trigonal FrO$_8$ScSe$_2$ (No. 147), Zn-on-Sc substitution by r2SCAN with HSE06 band edges (remark: further charges may be stable) => acceptor level (−/0) above E$_v$ 1.89 eV, acceptor level (−/0) below E$_c$ 4.32 eV